First-principles data

r2SCAN meta-GGA predicts that TaMoRuRh₅ intermetallic (Pmm2) has a unit-cell volume of 114.3 Å³ and a number of atoms in the cell of 8.
SevenNet-0 (machine-learned potential) predicts that the scandium aluminum oxide Sc₆Al₂O (Fm3̄m) has a cell volume V (36 atoms) of 669.9 Å³.
r2SCAN+D4 predicts that GaCl (C2/m) has a unit-cell volume (Z = 4) of 216.3 Å³ and a volume per atom of 27.03 Å³.
EAM (force field) gives MgTiAuAg intermetallic (F4̄3m) a volume of the conventional unit cell of 294.0 Å³ and a number of atoms in the cell of 16.
r2SCAN meta-GGA gives LaIr2Si2 (P4/nmm) a cell volume V of 176.0 Å³ and a number of atoms in the cell of 10.
r2SCAN meta-GGA gives Ba4Cd4Ge19 (I-43m) a cell volume V (Z = 2) of 1328 Å³.
DFT (PBE) gives cubic strontium fluoride a unit cell volume of 200.9 Å³ and a number of formula units Z of 4.
r2SCAN meta-GGA predicts that Ti5Ga3 (P63/mcm) has a conventional cell volume (16 atoms) of 263.2 Å³.
PET-OMat-S (machine-learned potential) gives MnFe intermetallic (P4/mmm) a unit cell volume of 22.29 Å³ and a number of atoms in the cell of 2.
r2SCAN meta-GGA gives Cu3Li (Pm-3m) a unit-cell volume (4 atoms) of 46.35 Å³.
r2SCAN meta-GGA predicts that ZrSi₅N₈ (F4̄3m) has a volume of the unit cell of 514.0 Å³, a number of atoms in the cell of 56 and a volume per atom of 9.178 Å³.
r2SCAN meta-GGA predicts that the rhodium indium telluride Rh₃In₆Te (Fmm2) has a unit-cell volume (Z = 8) of 1672 Å³ and a volume per atom of 20.90 Å³.
r2SCAN meta-GGA gives Li₃Hg intermetallic (Pm3̄m) a volume of the unit cell of 70.20 Å³ and a number of formula units Z of 1.
r2SCAN meta-GGA gives the yttrium scandium gallium nitride Y₂ScGaN₄ (R3m) a volume of the conventional unit cell (hexagonal axes) of 299.5 Å³, a number of formula units Z of 3 and a volume per atom of 12.48 Å³.
DFT (PBEsol) gives Pt₇Pb intermetallic (Fm3̄m) a cell volume V of 508.9 Å³ and a number of formula units Z of 4.
HSE06 hybrid DFT gives the lanthanum oxide La₄O (Pm3̄m) a cell volume V of 142.4 Å³ and a number of formula units Z of 1.
DFT (PBEsol) predicts that the tin silicide Sn₂Si (Imma) has a unit-cell volume (12 atoms) of 348.1 Å³ and a volume per atom of 29.01 Å³.
DFT (PBE) gives the magnesium cadmium zinc selenide Mg₂CdZnSe₄ (C2/m) a unit cell volume of 347.5 Å³, a number of formula units Z of 2 and a volume per atom of 21.72 Å³.
rev-vdW-DF2 predicts that the lanthanum gallium iodide La₃GaI₄ (Immm) has a cell volume of 612.2 Å³ and a number of formula units Z of 2.
HSE06 hybrid DFT predicts that Ti₃Ir₂CoAl₃ intermetallic (P6̄2m) has a cell volume V (9 atoms) of 130.9 Å³.
MACE-MPA-0 (machine-learned potential) gives cubic calcium titanate a unit-cell volume of 58.80 Å³ and a number of atoms in the cell of 5.
r2SCAN meta-GGA gives the magnesium zinc sulfide MgZn₂S₃ (Cmc2₁) a cell volume (24 atoms) of 494.4 Å³.
r2SCAN+rVV10 predicts that CuC₁₀N₄H₄S₄Cl₂ (P1̄) has a unit-cell volume (Z = 1) of 332.8 Å³ and a volume per atom of 13.31 Å³.
DFT (PBEsol) predicts that KGdO2 (R-3m) has a volume of the unit cell (hexagonal axes, Z = 3) of 195.9 Å³.